First-principles data

Zr5Ge2 (C2/c) by r2SCAN → Zr 4d PDOS per atom integrated over occupied states 3.1, centroid of the occupied Zr 4d PDOS (EF = 0) -1.56 eV, Ge 4s PDOS per atom integrated over occupied states 1.3, centroid of the occupied Ge 4s PDOS (EF = 0) -8.96 eV, Ge 4p PDOS per atom integrated over occupied states 3.1, centroid of the occupied Ge 4p PDOS (EF = 0) -2.87 eV
Cd3In2S3Se3 (R3, rhombohedral) by r2SCAN+rVV10 → Cd 4d PDOS per atom integrated over occupied states 10, Cd 4d-band center vs. VBM (occupied states) -7.75 eV, In 5s PDOS per atom integrated over occupied states 1.0, In 5s-band center vs. VBM (occupied states) -6.37 eV, In 5p PDOS per atom integrated over occupied states 1.5, Se 4p PDOS per atom integrated over occupied states 5.0
GeLaSn (Cmcm, orthorhombic) by r2SCAN → La 5d PDOS per atom integrated over occupied states 2.1, centroid of the occupied La 5d PDOS (EF = 0) -2.24 eV, La 4f PDOS per atom integrated over occupied states 0.2, centroid of the occupied La 4f PDOS (EF = 0) -1.56 eV, Sn 5s PDOS per atom integrated over occupied states 1.5, centroid of the occupied Sn 5s PDOS (EF = 0) -6.90 eV
Ir3Mn (C2/m, monoclinic) by r2SCAN → Mn 3d PDOS per atom integrated over occupied states 5.6, centroid of the occupied Mn 3d PDOS (EF = 0) -3.01 eV, Ir 5d PDOS per atom integrated over occupied states 7.9, centroid of the occupied Ir 5d PDOS (EF = 0) -3.70 eV